Computed values

ScPt5As [P4/mmm]; DFT-HSE06; unit-cell volume: 112.4 Å³; number of atoms in the cell: 7
LuNi4P2 [P4_2/mnm]; DFT-PBEsol; unit-cell volume: 170.8 Å³; number of formula units Z: 2; volume per atom: 12.20 Å³
GaAlP2 [R3m]; GFN1-xTB (tight binding); unit cell volume (hexagonal axes): 262.9 Å³; number of formula units Z: 3
CuIn4SbS8 [R3m]; DFT-r2SCAN; unit cell volume (hexagonal axes): 951.3 Å³; number of atoms in the cell: 42
Na8Mo2N4S3O [P1]; DFT-PBEsol; unit cell volume: 339.4 Å³; number of atoms in the cell: 18
MnAg [Pm-3m]; DFT-PBE (remark: not the ground state); unit cell volume: 33.49 Å³; number of formula units Z: 1
Hf2TiSnC4 [P3m1]; DFT-PBEsol; cell volume: 119.5 Å³; number of formula units Z: 1
CdSnO3 [R3m]; MACE-MPA-0 (machine-learned potential); volume of the unit cell (hexagonal axes, Z = 3): 208.8 Å³
Ru2NiAl2 [I4mm]; r²SCAN+rVV10; conventional cell volume (10 atoms): 127.0 Å³
PdIn [Pm-3m]; DFT-r2SCAN; unit cell volume: 34.86 Å³; number of atoms in the cell: 2
Na2Mg3H8 [C2/m]; DFT-r2SCAN; unit-cell volume: 316.7 Å³; number of formula units Z: 2
Co3Fe [P4/mmm]; DFT-PBE (remark: not the ground state); unit cell volume: 87.07 Å³; number of atoms in the cell: 8
Fe12PdPt3 [Im-3m]; EAM (force field); unit cell volume: 387.4 Å³; number of formula units Z: 2
marcasite-type RuSb2 [Pnnm]; BLYP; unit cell volume (Z = 2): 140.0 Å³
ZrPb [Cmcm]; DFT (LDA); unit cell volume: 189.5 Å³; number of formula units Z: 4
Nb2W3Mo4 [P-3m1]; PET-MAD-S 1.6 (machine-learned potential); unit-cell volume (9 atoms): 146.2 Å³